MoLi<sub>2</sub>NaF<sub>6</sub> (#148); SevenNet-l3i5 (machine-learned potential); unit cell volume (hexagonal axes): 384.9 Å³; number of formula units Z: 3
Pd<sub>2</sub>Mg<sub>5</sub> (#194); r²SCAN; unit cell volume: 528.6 Å³; number of atoms in the cell: 28
NaCl-type potassium iodide; r2SCAN+rVV10; unit cell volume (8 atoms): 343.8 Å³; volume per atom: 42.97 Å³
Cd<sub>3</sub>Mg<sub>12</sub>CaTe<sub>16</sub> (#217); HSEsol; unit cell volume: 2164 Å³; number of formula units Z: 2; volume per atom: 33.81 Å³
hemimorphite (Zn<sub>4</sub>Si<sub>2</sub>O<sub>7</sub>(OH)<sub>2</sub>·H<sub>2</sub>O); GGA-PBE; unit cell volume (40 atoms): 478.4 Å³
FeB-type titanium monosilicide (#62); vdW-DF2; unit cell volume: 124.8 Å³; number of atoms in the cell: 8; volume per atom: 15.60 Å³
TaTiRh2Cu8 (P-4m2); r²SCAN; unit cell volume (Z = 1): 150.9 Å³; volume per atom: 12.57 Å³
V4WAl (P4/mmm); GGA-PBEsol; unit cell volume: 82.27 Å³; number of formula units Z: 1; volume per atom: 13.71 Å³